First-principles data

We ran DFT (r2SCAN) on NaY$_2$F$_7$ in R-3m and found that its computed energy gap is 7.91 eV.
When TlCu$_4$Se$_3$ in P4/mmm is calculated with DFT (r2SCAN), the interband imaginary permittivity ε″ at 3 eV is 7.9 and the interband imaginary permittivity ε″ at 5 eV is 5.7.
We ran DFT (r2SCAN) on Nb$_3$As in P4$_2$/n and found that its bulk modulus K is 192 GPa.
We ran r2SCAN+U on Ba$_2$Tb$_2$Cu$_2$Ti$_2$O$_{11}$ in P4/mmm and found that its n(Ba 5p) per atom summed over filled states is 5.9, its band center ε_5p − E$_{VBM}$ of occupied Ba states is -11.22 eV, its n(Tb 5d) per atom summed over filled states is 1.2, its band center ε_5d − E$_{VBM}$ of occupied Tb states is -3.28 eV, its n(Cu 3d) per atom summed over filled states is 9.2 and its band center ε_3d − E$_{VBM}$ of occupied Cu states is -3.68 eV.